DFT results

With r²SCAN+rVV10 with HSE06 band edges, we obtain for a ZnSe₂ (110)/AgGaTe₂ (110) stack a VBO (ZnSe₂ relative to AgGaTe₂) of -0.289 eV and a CBO (ZnSe₂ relative to AgGaTe₂) of 0.305 eV.
Calculations on TiTa₃O₆ [No. 148] with r²SCAN+U yield a me* in the ab plane of 4.5 m_e and a me* along c of 5.2 m_e.
Calculations on a Sr₃Pd₃Zn(100) slab [No. 63] (top layer Sr₃Pd₃Zn, then Sr₃Pd₃Zn) with DFT (r2SCAN) yield a γ_surf of 0.81 J/m^2.
Calculations on Ac₃Zn₂Si₄ [No. 12] (element: Zn) with PBEsol, harmonic yield a lowest zone-centre optic phonon wavenumber calculated with PBEsol (negative when imaginary) of 74 cm-1, a PBEsol wavenumber of the highest mode at q = 0 with no LO-TO correction of 384 cm-1, a lowest phonon frequency at cell-doubling q-points (PBEsol, negative if imaginary) of 46 cm-1, a most negative phonon frequency (PBEsol, 0 if no imaginary modes) of 0 cm-1, a maximum phonon frequency (PBEsol) of 387 cm-1 and a ⟨ωph⟩ from PBEsol of 176 cm-1.
With HLE17, we obtain for ZnAl4As4S [R3m] (+2.4% biaxial strain in the (0001) plane, other dimensions held) a theoretical lowest direct bandgap of 1.932 eV.
With r²SCAN+rVV10, we obtain for SnSe₂ (0001)/GaAs (111)B a W_sep of 0.569 J/m^2, a shortest film–substrate distance of 2.43 Å and an interface dipole potential of 0.790 eV.
With hybrid DFT (HSE06), we obtain for carbon on the phosphorus site (C(P)) in GaAl₄P₅ [No. 44] (Wyck. 4d, x/a = 0, y/b = 0.3, z/c = 0.75) a (0/-1) defect level above the top of the valence band of 0.07 eV and a (0/-1) defect level below the bottom of the conduction band of 2.20 eV.
Calculations on Cd₂In₆Sn₂AsP₉ [No. 5] with r²SCAN+rVV10 yield a lattice thermal conductivity along the most conductive direction at 300 K (BTE, r2SCAN) of 18.35 W/mK.
Calculations on fischesserite (Ag₃AuSe₂) with DFT (r2SCAN) yield a Se rms displacement ⟨u²⟩^(1/2) per Cartesian component at 0 K of 4.8 pm, a Se rms displacement ⟨u²⟩^(1/2) per Cartesian component at 300 K of 13.4 pm, an Ag rms displacement ⟨u²⟩^(1/2) per Cartesian component at 0 K of 5.1 pm, an Ag rms displacement ⟨u²⟩^(1/2) per Cartesian component at 300 K of 15.2 pm, an Au rms displacement ⟨u²⟩^(1/2) per Cartesian component at 0 K of 4.3 pm and an Au rms displacement ⟨u²⟩^(1/2) per Cartesian component at 300 K of 14.5 pm.
Calculations on BaPdZn11 [C2/m] with DFT (r2SCAN) yield an electric field gradient (EFG) Vzz at barium nuclei of 8.41 ×10²¹ V/m², a Ba quadrupolar asymmetry parameter ηQ of 0.62, an unsigned quadrupole coupling constant (QCC) of Ba of 48.0 MHz, a highest-frequency Ba NQR line of 25.5 MHz, an electric field gradient (EFG) Vzz at palladium nuclei of -1.05 ×10²¹ V/m² and a Pd quadrupolar asymmetry parameter ηQ of 0.45.
Calculations on Cmcm InVO4(010) on R-3 CrI3(0001) with r²SCAN+rVV10 with HSE06 band edges yield a VBO (InVO₄ relative to CrI₃) of -3.52 eV and a CBO (InVO₄ relative to CrI₃) of -0.35 eV.
Calculations on Cd₃Mn₂Te₅ [No. 119] with r²SCAN + SOC yield a MAE per unit volume of -0.041 MJ/m³ and a magnetocrystalline energy of -0.042 meV per magnetic atom.